r²SCAN predicts that NbV2In (space group Fm-3m) has a crystallographic density D_x of 7.59 g/cc, an E_compound − E_competing phases of -67 meV/atom and a crystal binding energy relative to isolated atoms of 4.69 eV atom⁻¹.

PBEsol predicts that orthorhombic niobium tungsten silicide NbWSi4 (space group No. 65) has a min. optical phonon freq. at Γ (imag. as negative) of 164.6 cm^-1, a total EPC strength λ of 0.211 and a mean free path of electrons at 300 K of 14.20 nm.

r2SCAN+U gives K6Mn7Sb3O18 (space group P-1) a magnetic moment of 0.00 Bohr magnetons per atom.

r2SCAN+rVV10 predicts that trigonal mercury cadmium sulfide HgCd2S3 (space group No. 156) (remark: without LO-TO splitting) has a highest-frequency Γ mode without LO–TO splitting of 411 cm^-1.

HSE06 predicts that tetragonal Sr2ScO3Cl (space group No. 107) has a computed bandgap energy of 5.31 eV.

PBE predicts that rhombohedral B2AsSb (space group No. 160) (at 4 GPa) has an electron effective mass of 0.30 m₀.

PBE predicts that orthorhombic HfNb2CN2 (space group No. 44) (-2.4% uniaxial strain along [010]) has a density of states N(E) averaged over approximately E_F ± 0.2 eV of 0.286 states/eV per atom.

r²SCAN predicts that trigonal lithium mercury niobium oxide Li3Hg3Nb2O4 (space group No. 164) has an atomic volume of 13.1 Å³ per atom.

GFN1-xTB (tight binding) predicts that hexagonal SiSn (space group No. 186) has a min. optical phonon freq. at Γ (imag. as negative) of 24.85 cm^-1.

LAK gives hexagonal lithium barium phosphide LiBaP (space group No. 187) a computed lowest direct bandgap of 1.29 eV.

r2SCAN+rVV10 predicts that the (111) surface of Yb2RuH6 (space group Fm-3m) has a surface energy σ of 0.88 J m-2.

HSE06 gives monoclinic lead beryllium oxide Pb3BeO4 (space group No. 4) a computed bandgap energy of 2.80 eV.

r2SCAN+rVV10 predicts that rhombohedral sodium vanadium selenide NaVSe2 (space group No. 166) (element: Na) has an avg. E_bind of Na in the lattice of 2.07 eV atom⁻¹, a mean deinsertion voltage from the starting composition to the Na-free host of 2.07 V, a Na-induced volumetric strain with respect to the empty framework of 30.9 %, a decomposition energy after full sodium extraction (negative if stable) of 15 meV/atom and an avg. E_bind(Na) of 2.07 eV.

r²SCAN predicts that rhombohedral thorium cobalt hydride ThCoH5 (space group No. 155) has a crystallographic density D_x of 8.02 g/cc, an E_compound − E_competing phases of 15 meV/atom and a crystal binding energy relative to isolated atoms of 3.60 eV atom⁻¹.

GW (G0W0@PBE) gives trigonal yttrium aluminum nitride YAlN2 (space group No. 156) (+3% biaxial strain in the (0001) plane, other dimensions held) a computed smallest valence-to-conduction band gap at the same k-point of 2.843 eV.

anisotropic Eliashberg theory in PBEsol gives hexagonal intermetallic LiLa2Mg3 (space group No. 194) a superconducting critical temperature T_c (anisotropic Migdal–Eliashberg) of 4.6 K.

r²SCAN gives tetragonal cadmium thallium lead antimonide CdTlPbSb (space group No. 129) a crystallographic density D_x of 8.83 g/cc, an E_compound − E_competing phases of 127 meV/atom, a crystal binding energy relative to isolated atoms of 2.09 eV atom⁻¹ and a Fermi-level density of states of 0.50 per eV per atom.

r2SCAN+rVV10 gives tetragonal Be6As3P (space group No. 137) a crystallographic density D_x of 3.59 g/cc and a crystal binding energy relative to isolated atoms of 3.81 eV atom⁻¹.

r²SCAN predicts that orthorhombic niobium boride NbB (space group No. 62) has an E_f of -0.84 eV atom⁻¹.

PBEsol predicts that TiMoC (space group R3m) has a min. optical phonon freq. at Γ (imag. as negative) of 219.9 cm^-1.

PBEsol predicts that GaBP2 (space group P-4m2) has a computed bandgap energy of 0.22 eV.

PBEsol gives monoclinic KHgBO3 (space group No. 11) a computed lowest direct bandgap of 2.13 eV.

r²SCAN predicts that triclinic CdZn(SCN)4 (space group No. 2) has a crystallographic density D_x of 2.49 g/cc, an E_compound − E_competing phases of 325 meV/atom and a crystal binding energy relative to isolated atoms of 4.51 eV atom⁻¹.

r²SCAN predicts that Pt2InSb (space group P-6m2) has a magnetic moment of 0.00 Bohr magnetons per atom.

r2SCAN+rVV10, at 0 K, by one route predicts that AgTmGe2S4 (space group Cm) has a spontaneous polarization P_s of 45.5 μC/cm2.

r²SCAN gives tetragonal sodium lutetium tungsten oxide NaLuW2O8 (space group No. 119) a crystallographic density D_x of 6.75 g/cc, an E_compound − E_competing phases of 69 meV/atom and a crystal binding energy relative to isolated atoms of 6.30 eV atom⁻¹.

In the lab, CuSbS2 (Pnma) shows a surface ionisation energy of 4.98 eV (XPS). PW91 gives the (100) surface plane of chalcostibite CuSbS2 (space group No. 62) (9.2 Å film) a surface ionization potential of 4.60 eV.

r2SCAN+rVV10 predicts that tetragonal palladium cadmium arsenide Pd5CdAs (space group No. 123) has a solar absorptivity of a planar surface of 39 % and a quasi-static Q_LSPR (−ε_1/ε_2) at 800 nm of 0.37.

PBEsol predicts that rhombohedral lithium samarium sulfide LiSmS2 (space group No. 166) has a Hubbard-I f-to-conduction-band excitation energy of 6.3 eV.

Experiment gives K2S2O5 (P21/m) a density of 2.34 g/cm³ (K0_1 type). r²SCAN predicts that K2S2O5 (space group P21/m) has a crystallographic density D_x of 2.34 g/cc, an E_compound − E_competing phases of 104 meV/atom and a crystal binding energy relative to isolated atoms of 4.12 eV atom⁻¹.

LDA gives trigonal scandium indium nitride Sc2InN3 (space group No. 164) a computed smallest valence-to-conduction band gap at the same k-point of 2.045 eV.

When unstrained CdTe (F-43m) is measured, the electron mass is 0.096 m_e (298 K, density-of-states). PBE gives the cadmium telluride CdTe (-1.5% biaxial strain in the (110) plane, other dimensions held) an electron effective mass of 0.07 m₀.